Simulation summary

Hf2Co6B in Fm-3m was studied in DFT (PBEsol), where its cell volume (Z = 4) equals 409.6 Å³. ordered ZnSn0.5Ge0.5O3 in R3 was studied in rigid-ion Morse (force field), where its cell volume (hexagonal axes, 30 atoms) equals 306.4 Å³. Within DFT (r2SCAN), Ta2FeOsAl2 in P4/mmm is found to have a cell volume of 89.16 Å³, a number of formula units Z of 1 and a volume per atom of 14.86 Å³. Li4B3C5 in Pmm2 was studied in DFT (PBEsol), where its cell volume equals 87.36 Å³, its number of atoms in the cell equals 12 and its volume per atom equals 7.280 Å³. Within LAK, ZrNiSn half-Heusler is found to have a cell volume of 240.2 Å³ and a number of formula units Z of 4. Nb2MoRu in P4/mmm was studied in vdW-DF-cx, where its cell volume (Z = 1) equals 63.96 Å³ and its volume per atom equals 15.99 Å³. Within DFT (LDA), ordered Zr0.5Ti0.5O2 in Cmmm is found to have a cell volume of 134.9 Å³, a number of atoms in the cell of 12 and a volume per atom of 11.24 Å³. Ca3MnC4 in C2/m was studied in DFT (r2SCAN), where its cell volume equals 253.1 Å³ and its number of formula units Z equals 2. BaMg2CoH8 in Pmmm was studied in r²SCAN+rVV10, where its cell volume (12 atoms) equals 127.4 Å³. Within DFT (r2SCAN), CoPt2Ni5 in I4/mmm is found to have a cell volume (16 atoms) of 190.9 Å³. Li3PTeSe3 in Cm was studied in DFT (PBEsol), where its cell volume (16 atoms) equals 379.7 Å³. Within DFT (r2SCAN), Zr2W2Mn3 in P6/mmm is found to have a cell volume of 113.3 Å³, a number of atoms in the cell of 7 and a volume per atom of 16.19 Å³.